Calculated properties

[DFT (r2SCAN)] Ge3LiMn8 (space group I-4m2, no. 119): maximum local magnetic moment = 3.81 Bohr magnetons, μ0M = 0.33 T, unsigned degree of spin polarisation at EF = 50 %, energy by which FM order is favored over the best competing order = -172 meV per magnetic atom
[r2SCAN+U] FeHO4V (space group Pmn21, no. 31): maximum local magnetic moment = 3.85 Bohr magnetons, μ0M = 0.00 T, energy by which FM order is favored over the best competing order = -95 meV per magnetic atom